Zn2Nd [Imma, orthorhombic] was studied in r²SCAN, where its hyperbolic spectral bandwidth Δ(ħω) equals 0.00 eV and its ⟨ε2^inter⟩ (800–2500 nm) equals 37.

Within r²SCAN, SrPd2SbAs [I4/mmm] is found to have a hyperbolic spectral bandwidth Δ(ħω) of 0.00 eV and a ⟨ε2^inter⟩ (800–2500 nm) of 27.

Al2AgBa2 [C2/c, monoclinic] was studied in r²SCAN, where its hyperbolic spectral bandwidth Δ(ħω) equals 0.00 eV and its ⟨ε2^inter⟩ (800–2500 nm) equals 25.

Pt5InSi [P4/mmm] was studied in r²SCAN, where its hyperbolic spectral bandwidth Δ(ħω) equals 0.00 eV and its ⟨ε2^inter⟩ (800–2500 nm) equals 37.

Within r²SCAN, Zn4AuCu8 [Pmm2, orthorhombic] is found to have a hyperbolic spectral bandwidth Δ(ħω) of 0.00 eV and a ⟨ε2^inter⟩ (800–2500 nm) of 37.

Cu5SrSi2 [Immm, orthorhombic] was studied in r²SCAN, where its hyperbolic spectral bandwidth Δ(ħω) equals 0.00 eV and its ⟨ε2^inter⟩ (800–2500 nm) equals 23.

Within r²SCAN, PtMn2MoN [P4/mmm, tetragonal] is found to have a hyperbolic spectral bandwidth Δ(ħω) of 0.00 eV and a ⟨ε2^inter⟩ (800–2500 nm) of 36.

Ga2Ag10Ca [Fmmm, orthorhombic] was studied in r²SCAN, where its hyperbolic spectral bandwidth Δ(ħω) equals 0.00 eV and its ⟨ε2^inter⟩ (800–2500 nm) equals 52.